Computed values

r2SCAN+U gives ZnVSiO5 (space group P-1, triclinic) a zz component of the Zn electric-field-gradient tensor in its principal axis system of -7.01 ×10²¹ V/m², a Zn quadrupolar asymmetry parameter ηQ of 0.71, a magnitude of e²qQ/h at the Zn site of 20.7 MHz, a highest nuclear quadrupole resonance frequency of zinc of 5.74 MHz, a zz component of the Si electric-field-gradient tensor in its principal axis system of 1.29 ×10²¹ V/m² and a Si quadrupolar asymmetry parameter ηQ of 0.69.

DFT (r2SCAN) gives PdCuSn2 (space group P2_1/m, monoclinic) a zz component of the Pd electric-field-gradient tensor in its principal axis system of 3.90 ×10²¹ V/m², a Pd quadrupolar asymmetry parameter ηQ of 0.51, a magnitude of e²qQ/h at the Pd site of 62.3 MHz, a highest nuclear quadrupole resonance frequency of palladium of 17.9 MHz, a zz component of the Cu electric-field-gradient tensor in its principal axis system of 3.93 ×10²¹ V/m² and a Cu quadrupolar asymmetry parameter ηQ of 0.35.

DFT (r2SCAN) predicts that La4NiGa12 (space group Im-3m) has an occupation n_4s per Ga atom of 1.1, a centre of gravity of the occupied Ga 4s states with respect to the Fermi energy of -5.85 eV, an occupation n_4p per Ga atom of 1.9 and a centre of gravity of the occupied Ga 4p states with respect to the Fermi energy of -2.93 eV.

r2SCAN+U predicts that La2NiTiO6 (space group P2_1/c, monoclinic) has a magnitude of e²qQ/h at the Ni site of 0.551 MHz, a highest nuclear quadrupole resonance frequency of nickel of 0.282 MHz, a zz component of the Ti electric-field-gradient tensor in its principal axis system of -0.48 ×10²¹ V/m², a Ti quadrupolar asymmetry parameter ηQ of 0.82, a magnitude of e²qQ/h at the Ti site of 2.86 MHz and a highest nuclear quadrupole resonance frequency of titanium of 0.569 MHz.

r2SCAN+rVV10 gives Y2NiSb4 (space group P-4m2, tetragonal) an imaginary dielectric function ε2 (interband only) at 3 eV of 11 and an imaginary dielectric function ε2 (interband only) at 5 eV of 8.9.

r2SCAN+rVV10 predicts that InNb3Te3 (space group P21/m) has a mean atoms-in-molecules (AIM) basin volume for In of 25.2 Å³, a mean atoms-in-molecules (AIM) basin volume for Nb of 16.7 Å³ and a mean atoms-in-molecules (AIM) basin volume for Te of 33.6 Å³.

r2SCAN+rVV10 predicts that Te0.36Sb0.27As0.22Sn0.15 glass (remark: a learned potential made the glass) has a specific mass of 5.91 g/cc.

HSE06 + spin-orbit coupling gives Y3O3S (space group R-3, rhombohedral) an intrinsic a-axis thermopower at 900 K of -588 μV K⁻¹ and an intrinsic c-axis thermopower at 900 K of -649 μV K⁻¹.

DFT (r2SCAN) predicts that Sc4BiSb3 (space group Cmmm) has a lowest zone-centre optic mode frequency (negative when imaginary) of 66.71 cm⁻¹.

hybrid DFT (HSE06) gives substitutional vanadium on the Mg site in L-Mg2NF a (+3/+2) level relative to the valence band maximum of 0.08 eV, a (+3/+2) level's depth below the conduction band minimum of 3.52 eV, a (+2/+1) level relative to the valence band maximum of 1.70 eV, a (+2/+1) level's depth below the conduction band minimum of 1.90 eV, a (+1/0) level relative to the valence band maximum of 2.44 eV and a (+1/0) level's depth below the conduction band minimum of 1.16 eV.

DFT (r2SCAN) gives Aurivillius-phase SrBi2Ta2O9 (space group Cmc2_1, orthorhombic) a n (E ∥ a) of 2.250, a refractive index for polarisation parallel to the b-axis of 2.290 and a nc of 2.288. When SrBi2Ta2O9 (Cmc21) is measured, the refractive index is 2.25 (film, at 1064 nm).

r2SCAN+rVV10 and r2SCAN gives MgAl2Se4 (space group I-42m, tetragonal) a C11 of 65.8 GPa, a C12 of 49.5 GPa, a C13 of 28.0 GPa, a C33 of 55.7 GPa, a C44 of 23.9 GPa and a C66 of 46.0 GPa.

DFT (r2SCAN) gives MoRh6Pt2 (space group C2/m, monoclinic) a free-carrier plasma energy without interband screening of 4.67 eV, a lowest principal unscreened plasma frequency of 4.54 eV, a lowest plasmon frequency of 9.13 eV, a plasmonic figure of merit −ε′/ε″ at 633 nm of 0.74, an absorptance averaged over the solar spectrum in the opaque limit of 21 % and a luminous transmittance of a 10 nm thick film of 9 %.

r2SCAN+rVV10 predicts that Rb2CdF4 (space group I4/mmm, tetragonal) has a me* of 0.50 m0.

r2SCAN+rVV10 predicts that Pb3CdS4 (space group Imm2, orthorhombic) has an enthalpy of formation of -0.68 eV/atom.

DFT (r2SCAN) predicts that the (100) facet of SmZn12 (space group I4/mmm, tetragonal) has an E_surf of 1.18 J m⁻².

r2SCAN + spin-orbit coupling gives free holes in HfZrO4 (space group P2_1/c, monoclinic) a highest power factor normalised by the relaxation time at 300 K of 5.8 ×10¹⁰ W/(m K² s), a highest power factor normalised by the relaxation time at 600 K of 16 ×10¹⁰ W/(m K² s) and a highest power factor normalised by the relaxation time at 900 K of 28 ×10¹⁰ W/(m K² s).

HSE06 + spin-orbit coupling gives holes in Bi2SiO5 (space group Cmc21) a highest power factor normalised by the relaxation time at 300 K of 8.1 ×10¹⁰ W/(m K² s), a highest power factor normalised by the relaxation time at 600 K of 19 ×10¹⁰ W/(m K² s) and a highest power factor normalised by the relaxation time at 900 K of 26 ×10¹⁰ W/(m K² s).

DFT (r2SCAN) predicts that a random solid solution of Mn0.267V0.733B (space group Cmcm, orthorhombic) has a volume of 8.8 Å^3/atom.

hybrid DFT (HSE06) gives V_O migration in rutile TiO2 (doubly positive) (remark: not checked against measurements) an Em (shortest jump, 2.54 Å) of 0.59 eV.

DD-RSH-CAM gives Sc2InAl3N6 (space group P3m1, trigonal) (in the Sc2GaAl3N6 lattice) a calculated E_gap of 2.86 eV.

LAK gives chalcopyrite ZnSiP2 (space group I-42d, tetragonal) (biaxially strained by +1.5% in the (001) plane, cell otherwise fixed) a calculated smallest direct gap of 1.893 eV. Experiment gives unstrained ZnSiP2 (I-42d) a smallest direct gap of 2.96 eV (298 K).

DFT (r2SCAN) gives Ti8CN2 (space group C2/m) a zz component of the C electric-field-gradient tensor in its principal axis system of 0.55 ×10²¹ V/m², a C quadrupolar asymmetry parameter ηQ of 0.40, a zz component of the N electric-field-gradient tensor in its principal axis system of -1.08 ×10²¹ V/m², a N quadrupolar asymmetry parameter ηQ of 0.26, a magnitude of e²qQ/h at the N site of 0.532 MHz and a highest nuclear quadrupole resonance frequency of nitrogen of 0.434 MHz.

r2SCAN+rVV10 gives Rb2Ac2NpS6 (space group C2/m, monoclinic) a modulus of the Np atomic spin moment with SO coupling of 2.79 Bohr magnetons and a total spin moment M_spin with spin–orbit coupling (SOC) of 2.87 μB per formula unit.